Simulation summary

Crystal; Symmetry; Functional; Result
CoFe3PtNi; Pm; DFT (PBEsol); "unit cell volume (Z = 1) 70.78 Å³; volume per atom 11.80 Å³"
Ti3Cu4Si4; Immm; DFT (PBEsol); "unit cell volume (Z = 2) 293.2 Å³; volume per atom 13.33 Å³"
orthorhombic Dy2TiO5; -; r2SCAN meta-GGA; "volume of the conventional unit cell 426.9 Å³; number of formula units Z 4"
InAl3Ga2N6; Pm; DFT (PBE); "cell volume 142.0 Å³; number of atoms in the cell 12"
Cs2AgBr3; Pnma; r2SCAN+rVV10; "unit-cell volume 913.0 Å³; number of formula units Z 4; volume per atom 38.04 Å³"
YInTiO5; Pnma; r2SCAN meta-GGA; "volume of the unit cell (Z = 4) 393.3 Å³; volume per atom 12.29 Å³"
FePt2Zn; P4/mmm; SOGGA; "unit cell volume (4 atoms) 54.24 Å³; volume per atom 13.56 Å³"
UCr6P4; P-6m2; r2SCAN meta-GGA; volume of the conventional unit cell (11 atoms) 153.1 Å³
Sc3Hf5N8; R-3m; r2SCAN meta-GGA; "unit cell volume (hexagonal axes) 551.0 Å³; number of atoms in the cell 48; volume per atom 11.48 Å³"
Hf3VO8; P-4m2; r2SCAN meta-GGA; "cell volume 126.4 Å³; number of atoms in the cell 12"
KSiF5; Cm; r2SCAN+rVV10; "unit-cell volume 492.5 Å³; number of formula units Z 4"
Ti4Au4AlIn3; Imm2; SevenNet-0 (machine-learned potential); "cell volume V 432.3 Å³; number of formula units Z 2"